{"formula": "Cs2Hg6S7", "sg": "#102", "xc": "HSEsol", "total magnetic moment [μB per formula unit]": 0.00}
{"formula": "MoCu3", "sg": "Pbcm", "xc": "r²SCAN", "magnetic moment [μB per formula unit]": 0.00}
{"formula": "LiMg2Si", "sg": "#63", "xc": "PBE", "net magnetic moment [μB/formula unit]": 0.00}
{"formula": "Pt8Ni", "sg": "#139", "xc": "r²SCAN", "magnetic moment [μB per formula unit]": 2.69}
{"formula": "Sc4ZrN5", "sg": "I4/mmm", "xc": "PBEsol", "magnetic moment per formula unit [μB]": 0.00}
{"formula": "VSnSe4", "sg": "#164", "xc": "LDA", "remark": "another spin order may be lower", "net magnetic moment [μB/formula unit]": 1.08}
{"formula": "RhPS", "sg": "#29", "xc": "r²SCAN", "magnetic moment per formula unit [μB]": 0.00}
{"formula": "WIr2", "sg": "#63", "xc": "r²SCAN", "total spin moment [μB/formula unit]": 0.00}
{"formula": "Fe3HgC", "sg": "#221", "xc": "LDA (VWN)", "remark": "another spin order may be lower", "net moment [μB/formula unit]": 4.40}
{"formula": "AlHf3N2", "sg": "P63/mmc", "xc": "r²SCAN", "total spin moment [μB per formula unit]": 0.00}
{"formula": "NiPtAs", "sg": "P4/nmm", "xc": "r²SCAN", "total magnetic moment [μB/formula unit]": 0.00}
{"formula": "1T-germanium disulphide", "xc": "optB86b-vdW", "magnetic moment [μB per formula unit]": 0.00}
{"formula": "Be4Nb4N7", "sg": "#176", "xc": "r²SCAN", "total spin moment [μB/formula unit]": 0.00}
{"formula": "IrCo2", "sg": "#15", "xc": "PBE", "remark": "another spin order may be lower", "magnetic moment [μB per formula unit]": 3.44}
{"formula": "Ba2Mg3Si4", "sg": "#12", "xc": "r²SCAN", "total magnetic moment per formula unit [μB]": 0.00}
{"formula": "Y2Rh3Ga9", "sg": "#63", "xc": "r²SCAN", "total magnetic moment [μB per formula unit]": 0.00}
{"formula": "dialuminium titanium pentaoxide", "sg": "#9", "xc": "r²SCAN", "net magnetic moment [μB/formula unit]": 0.00}
{"formula": "KPt4Si4", "sg": "#97", "xc": "r²SCAN", "total spin moment [μB per formula unit]": 0.00}
{"formula": "hafnium(IV) oxide", "sg": "#60", "xc": "r²SCAN", "net magnetic moment [μB per formula unit]": 0.00}
{"formula": "VRuFe4", "sg": "#216", "xc": "WC", "remark": "doubtful; another spin order may be lower", "total spin moment [μB per formula unit]": 7.43}
{"formula": "Co2Ni2GePb", "sg": "#99", "xc": "r²SCAN", "remark": "another spin order may be lower", "net moment [μB/formula unit]": 1.54}
{"formula": "NaTi2Ni6O13", "sg": "#148", "xc": "PBE+U", "remark": "another spin order may be lower", "magnetic moment [μB per formula unit]": 7.00}
{"formula": "Y2CoAg", "sg": "#123", "xc": "PBEsol", "remark": "doubtful", "net magnetic moment [μB/formula unit]": 0.48}
{"formula": "Ge2Te3", "sg": "#162", "xc": "r2SCANh", "magnetic moment [μB/formula unit]": 0.00}
{"formula": "CsAgCrO3", "sg": "#15", "xc": "PBE+U", "magnetic moment [μB per formula unit]": 0.00}
{"formula": "Cd3Tl2Sb3", "sg": "C2/m", "xc": "r2SCAN+rVV10", "magnetic moment [μB per formula unit]": 0.00}
{"formula": "CuPN2", "sg": "I-42d", "xc": "r2SCANh", "total spin moment [μB/formula unit]": 0.00}
{"formula": "kuksite (Pb3Zn3(TeO6)(PO4)2)", "xc": "HSE06", "total magnetic moment per formula unit [μB]": 0.00}
{"formula": "Fe2NiSi3", "sg": "#19", "xc": "r²SCAN", "net moment [μB/formula unit]": 0.00}
{"formula": "Ge3SiO8", "sg": "#71", "xc": "HSEsol", "magnetic moment [μB/formula unit]": 0.00}
{"formula": "CaTbGe3", "sg": "P21/m", "xc": "r²SCAN", "remark": "4f moments left out", "net moment per formula unit [μB]": 0.00}
{"formula": "Bi7GaGe8Te20", "sg": "#156", "xc": "r2SCAN+D4", "magnetic moment per formula unit [μB]": 0.00}